r2SCAN run on ScPt5 in C2/m, no. 12 finished: free-carrier plasma frequency = 3.72 eV, root mean square (RMS) electron velocity on the Fermi surface = 3.11 ×10⁵ m/s, ρ·λ = 12.9 ×10⁻¹⁶ Ω m², smallest intraband plasma frequency = 3.14 eV, Drude plasma energy (maximum over directions) = 4.25 eV, electrical resistivity times electron mean free path (ρ·λ) for transport along the best axis = 10.9 ×10⁻¹⁶ Ω m²
r2SCAN run on AgPbSeF in P4/nmm finished: electron effective mass in the ab plane = 0.58 m₀, electron mass parallel to the c-axis = 1.8 m₀